Calculated properties

r2SCAN with HSE06 band edges predicts that interstitial N (N_i) in ordered Ga0.75Al0.25N in P-43m, no. 215 (remark: further charges may be stable) has a transition level below conduction band (+2/+1) of 3.11 eV, a transition level above valence band (+1/0) of 2.36 eV, a transition level below conduction band (+1/0) of 1.27 eV, a transition level above valence band (0/-1) of 2.69 eV and a transition level below conduction band (0/-1) of 0.94 eV.
MACE-MPA-0 (machine-learned potential) predicts that Rh3PtGa2 in P2/m, no. 10 (+2% biaxial strain in the (001) plane) has a volume of 15 Å³/atom.
r2SCAN predicts that CrTa2S6 in P-31m has a bulk modulus of 83 GPa.
r2SCAN gives Ti3NiPd2Ge3 in Amm2, no. 38 (+4.5% uniaxial strain along [100]) (remark: without LO-TO splitting) a highest zone-center phonon of 276 cm-1.
r2SCAN gives Sr2PdZn2 in Amm2, no. 38 a wavelength (dip in reflectance) of 440 nm and a reflectance (dip in reflectance) of 44 %.
r2SCAN predicts that a dilute Ta impurity in chromium monogermanide in P213, no. 198 (remark: it replaces Cr; with a chemical potential of -0.02 eV for the replaced atom) has a heat of solution from its element of -0.42 eV.
r2SCAN+U predicts that ordered Na1.5Li1.5MnCO7P in P1, no. 1 has a magnetic moment of 0.0 μB/atom.
r2SCAN predicts that GaAl2(PO4)3 in C2, no. 5 (remark: signs depend on the cell's orientation) has an ions' part of the Pockels coefficient (r12) of -0.17 pm/V, an ions' part of the Pockels coefficient (r41) of -0.34 pm/V, an ions' part of the Pockels coefficient (r61) of -0.06 pm/V, an ions' part of the Pockels coefficient (r63) of -0.25 pm/V, an ions' part of the Pockels coefficient (r52) of -0.20 pm/V and an ions' part of the Pockels coefficient (r22) of -0.03 pm/V.